formula & space group & system & method & remark & result \\
\hline
Sc4Te5Se & C2/m & - & r2SCAN+rVV10 & - & shear modulus of elasticity 25.6 GPa; modulus of elasticity 63.9 GPa; Poisson's ratio 0.25; density ρ 5.23 g/cm³; bulk modulus 41.8 GPa; universal anisotropy factor A_U 0.26 \\
CrMnAs2 & P-3m1 & - & r2SCAN meta-GGA & - & ρλ along the worst axis 17.3 ×10⁻¹⁶ Ω m²; degree of spin polarization of the current 71 % \\
ErPt2Si2 & P4/nmm & - & r2SCAN meta-GGA & - & vibrational free energy at 50 K 34 meV atom⁻¹; vibrational free energy at 100 K 29 meV atom⁻¹; vibrational free energy at 200 K 8 meV atom⁻¹; vibrational free energy at 298 K -23 meV atom⁻¹; vibrational free energy at 600 K -159 meV atom⁻¹; vibrational free energy at 1000 K -400 meV atom⁻¹ \\
Ca3InP & C2/m & - & r2SCAN+rVV10 & - & 5s orbital population per In atom (occupied states) 1.5; band center ε_5s − E_F of occupied In states -5.20 eV; 5p orbital population per In atom (occupied states) 3.2; band center ε_5p − E_F of occupied In states -1.18 eV; 3p orbital population per P atom (occupied states) 5.0; band center ε_3p − E_F of occupied P states -2.18 eV \\
CuNbO3(CO2) & P-3 & - & r2SCAN+rVV10 & - & magnetic moment per atom 0.00 μ_B/atom \\
MgInAlTe4 & I-4 & - & HSE06 hybrid DFT & - & mean atomic volume 34.7 Å^3/atom \\
Mg2RhAl3 & P63/mmc & - & DFT (PBEsol) & - & mean density of states in a window of roughly ±0.4 eV centred on E_F 0.386 states/eV per atom; modulus of rigidity (Hill average) 50.41 GPa; VRH-averaged elastic modulus E 128.7 GPa; C11 152.8 GPa; C12 64.79 GPa; C13 60.89 GPa \\
MgHgTe2 & Aem2 & - & DFT-LDA & - & mean atomic volume 33.2 Å^3/atom \\
Mn2TiS4 & C2/m & - & r2SCAN meta-GGA & - & magnetic moment per atom 0.00 μ_B/atom \\
Cu2HgSnSe2S2 & Fmm2 & - & HSE06 with spin–orbit coupling & - & undoped thermopower at 300 K with ∇T along a -605 μV/K; undoped thermopower at 600 K with ∇T along a -284 μV/K; undoped thermopower at 900 K with ∇T along a -175 μV/K; intrinsic S_bb(300 K) -788 μV/K; intrinsic S_bb(600 K) -365 μV/K; intrinsic S_bb(900 K) -226 μV/K \\
Gd4B4O11F2 & C2/c & - & r2SCAN meta-GGA & without LO-TO splitting & top zone-centre optical mode 1391 cm⁻¹ \\
GaAlSe3 & Cc & - & r2SCAN+rVV10 & without LO-TO splitting & top zone-centre optical mode 407 cm⁻¹ \\
Pd4Zn3Si & I4/mmm & - & r2SCAN meta-GGA & - & bulk modulus 165 GPa \\
Fe3NiB2 & Fmm2 & - & r2SCAN meta-GGA & - & DOS at the Fermi level 0.36 per eV per atom \\
CaYRhPt & P4mm & - & r2SCAN meta-GGA & - & E_f -0.89 eV atom⁻¹ \\
RhCu7 & Fm-3m & neutral N interstitial, 32-atom cell, Rh-rich & HSE06 hybrid DFT & doubtful: it includes the strain energy of another functional's geometry & defect formation enthalpy ΔH_f 1.97 eV \\